When pilsenite (Bi4Te3) (R-3m) is calculated with r²SCAN+D4, the unit-cell volume (hexagonal axes, 21 atoms) is 710.2 Å³.

We ran r²SCAN+rVV10 on Ca2BiFeS5 (Pnma) and found that its unit-cell volume is 817.2 Å³ and its number of formula units Z is 4.

We ran DFT (PBE) on rock salt YBi and found that its unit-cell volume is 253.2 Å³, its number of formula units Z is 4 and its volume per atom is 31.65 Å³.

When La2SnTe (lanthanum tin telluride) (No. 63) is calculated with r2SCAN meta-GGA, the unit-cell volume is 534.4 Å³ and the number of formula units Z is 4.

When As1 In2 Sb1 (No. 156) is calculated with DFT (PBEsol), the unit-cell volume (4 atoms) is 124.4 Å³.

When Li1 O4 Sb1 Zn1 (No. 82) is calculated with MS-PBEl, the unit-cell volume is 203.9 Å³ and the number of formula units Z is 2.

When Ba2CoGeO6 (C2) is calculated with r²SCAN+U, the unit-cell volume is 549.2 Å³ and the number of formula units Z is 4.

When intermetallic LaCuIn5 (No. 123) is calculated with r2SCAN meta-GGA, the unit-cell volume is 171.6 Å³ and the number of formula units Z is 1.

When Ni6Al5Si (nickel aluminum silicide) (No. 65) is calculated with HSEsol, the unit-cell volume is 271.9 Å³, the number of formula units Z is 2 and the volume per atom is 11.33 Å³.

When Hf2NbMoC4 (R3m) is calculated with optB88-vdW, the unit-cell volume (hexagonal axes) is 277.6 Å³, the number of formula units Z is 3 and the volume per atom is 11.57 Å³.

We ran r²SCAN+rVV10 on TlSc2I6 (C2/m) and found that its unit-cell volume (18 atoms) is 722.5 Å³.

When Y2RhSi3 (yttrium rhodium silicide) (No. 69) is calculated with r2SCAN meta-GGA, the unit-cell volume is 925.0 Å³ and the number of atoms in the cell is 48.

When In5GaAlN7 (R3m) is calculated with DFT (PBE), the unit-cell volume (hexagonal axes, 42 atoms) is 615.3 Å³.

When At4 La4 Se3 Te1 (No. 8) is calculated with r²SCAN+D3(BJ), the unit-cell volume is 963.0 Å³, the number of formula units Z is 2 and the volume per atom is 40.12 Å³.

When Co3SnSi (cobalt tin silicide) (No. 166) is calculated with r2SCAN meta-GGA, the unit-cell volume (hexagonal axes) is 420.3 Å³ and the number of atoms in the cell is 30.

When Ta2S3 (tantalum sulfide) (No. 11) is calculated with r²SCAN+rVV10, the unit-cell volume (10 atoms) is 175.4 Å³.

When La2PdIrO6 (Pnma) is calculated with r2SCAN meta-GGA, the unit-cell volume (Z = 4) is 545.6 Å³.

When intermetallic KLi5Bi2 (No. 156) is calculated with PET-OMat-S+D3(BJ) (machine-learned potential), the unit-cell volume is 194.3 Å³ and the number of atoms in the cell is 8.

We ran r²SCAN+rVV10 on Bi1 Ga1 Ge2 (No. 122) and found that its unit-cell volume is 433.6 Å³ and its number of formula units Z is 4.

When intermetallic WNb (No. 65) is calculated with DFT-LDA, the unit-cell volume is 64.66 Å³ and the number of atoms in the cell is 4.

When CaCu2O4 (calcium copper oxide) (No. 88) is calculated with HSEsol, the unit-cell volume (Z = 4) is 296.5 Å³.

When C3 Mo2 Si3 W4 (No. 156) is calculated with DFT-LDA, the unit-cell volume is 146.2 Å³, the number of atoms in the cell is 12 and the volume per atom is 12.19 Å³.

When Pb3 S2 Se1 (No. 164) is calculated with r2SCAN meta-GGA, the unit-cell volume is 165.3 Å³ and the number of atoms in the cell is 6.

When AuTh4Se3 (gold thorium selenide) (No. 139) is calculated with r²SCAN+rVV10, the unit-cell volume (Z = 2) is 427.7 Å³.

When C2H3BF4LiN (No. 14) is calculated with r²SCAN+rVV10, the unit-cell volume is 517.4 Å³ and the number of formula units Z is 4.

When RuIr2O7 (ruthenium iridium oxide) (No. 15) is calculated with r²SCAN+rVV10, the unit-cell volume (40 atoms) is 416.8 Å³.

We ran r²SCAN+rVV10 on BeCN2 (Pnma) and found that its unit-cell volume is 122.7 Å³, its number of atoms in the cell is 16 and its volume per atom is 7.670 Å³.

When CsBiO2 (cesium bismuth oxide) (No. 99) is calculated with DFT-LDA, the unit-cell volume is 85.71 Å³ and the number of atoms in the cell is 4.

We ran DFT-LDA on AlB2-type MnB2 (P6/mmm) and found that its unit-cell volume is 21.51 Å³ and its number of atoms in the cell is 3.

We ran r²SCANh on Ga14 Ge1 N16 Zn1 (No. 115) and found that its unit-cell volume (32 atoms) is 361.6 Å³.

We ran r2SCAN meta-GGA on Al3 As2 B4 N5 (No. 44) and found that its unit-cell volume is 276.4 Å³ and its number of atoms in the cell is 28.

When BiSe (F-43m) is calculated with GFN1-xTB (tight binding), the unit-cell volume is 304.7 Å³ and the number of formula units Z is 4.